Calculated properties

LDA gives Pb$_2$HfZrO$_6$ (P4/mmm) a conventional cell volume of 137.4 Å³ and a number of formula units Z of 1.
PBE predicts that OsSbTe (P2$_1$/c) has a cell volume V of 274.6 Å³ and a number of formula units Z of 4.
PBEsol gives 4H-ZnS a volume of the conventional unit cell of 153.7 Å³, a number of formula units Z of 4 and a volume per atom of 19.22 Å³.
r2SCAN+U predicts that CsCuO$_2$ (Cmcm) has a volume of the conventional unit cell of 350.6 Å³, a number of atoms in the cell of 16 and a volume per atom of 21.91 Å³.
r2SCAN+SOC gives Nb$_6$AgPd$_3$ (Amm2) a conventional cell volume of 339.9 Å³ and a number of formula units Z of 2.
r2SCAN+U+rVV10 gives brannerite-type MgV$_2$O$_6$ (C2/m) a cell volume V (18 atoms) of 195.8 Å³.
rVV10 gives fluorite-type BaBr$_2$ a volume of the unit cell (Z = 4) of 458.8 Å³.
PBE predicts that Co3HgC (Pm-3m) has a volume of the unit cell (Z = 1) of 57.02 Å³ and a volume per atom of 11.40 Å³.
r²SCAN gives YIrGa (Pnma) a unit cell volume (12 atoms) of 227.4 Å³ and a volume per atom of 18.95 Å³.
r²SCAN predicts that Mg$_7$Zn$_{10}$As$_2$Te$_{14}$ (Fmm2) has a unit-cell volume (132 atoms) of 3860 Å³.
HSE06 gives Nb$_3$Pt$_4$ (I4/mmm) a cell volume (Z = 2) of 229.4 Å³.
r2SCAN+D3(BJ) gives HfPt$_2$SSe$_5$ (Cm) a unit cell volume (Z = 2) of 402.3 Å³.
r²SCAN gives Mg$_3$Zn$_4$ (P6$_3$/m) a unit cell volume of 237.2 Å³ and a number of atoms in the cell of 14.
r²SCAN gives rhombohedral Ba$_2$BiSbO$_6$ a cell volume (hexagonal axes, Z = 3) of 471.6 Å³.
PET-OMAD-S (machine-learned potential) predicts that CsCd$_4$As$_3$ (R$\bar{3}$m) has a conventional cell volume (hexagonal axes) of 656.7 Å³ and a number of atoms in the cell of 24.
PBEsol gives Mg$_4$Zr$_4$PdAu$_3$In$_4$ (P$\bar{4}$3m) a cell volume of 312.8 Å³, a number of formula units Z of 1 and a volume per atom of 19.55 Å³.